Computed values

- orthorhombic BaGe2O5 (barium digermanate) [Cmce], temp. 300 K: r²SCAN median group speed of heat-carrying modes in the direction of best heat conduction 2.2 km/s, median relaxation time τ of the heat carriers in the direction of maximum thermal conductivity 8.2 ps
- orthorhombic ordered TiGe1.5Si0.5 [Pmma], temp. 300 K: r²SCAN median group speed of heat-carrying modes in the direction of best heat conduction 2.4 km/s, median relaxation time τ of the heat carriers in the direction of maximum thermal conductivity 8.9 ps
- Ba2NiTe4O10Cl2 [P-1], at 300 K: r2SCAN+U median group speed of heat-carrying modes in the direction of best heat conduction 1.6 km/s, median relaxation time τ of the heat carriers in the direction of maximum thermal conductivity 7.0 ps
- hexagonal Ca3CoC3N3 [P6_3/m], temp. 300 K: r²SCAN thermal-conductivity-weighted median phonon group velocity 2.9 km/s
- LaPS [Pnma], at 300 K: r²SCAN median group speed of heat-carrying modes in the direction of poorest heat conduction 2.1 km/s, median lifetime of phonons carrying heat along the worst-conducting direction 17 ps
- hexagonal PbRbIO6 [P6_322], temp. 600 K: r²SCAN median group speed of heat-carrying modes in the direction of best heat conduction 1.8 km/s, median relaxation time τ of the heat carriers in the direction of maximum thermal conductivity 4.6 ps
- orthorhombic VSrO3Cl [Pnma], temp. 600 K: r²SCAN median group speed of heat-carrying modes in the direction of poorest heat conduction 1.9 km/s, median lifetime of phonons carrying heat along the worst-conducting direction 1.7 ps
- monoclinic BaAu2S4O16 [C2/m], temp. 300 K: r²SCAN median group speed of heat-carrying modes in the direction of poorest heat conduction 0.85 km/s
- monoclinic SnAuAgBaSe4 [C2], temp. 300 K: r2SCAN+rVV10 median group speed of heat-carrying modes in the direction of poorest heat conduction 0.85 km/s, median lifetime of phonons carrying heat along the worst-conducting direction 10 ps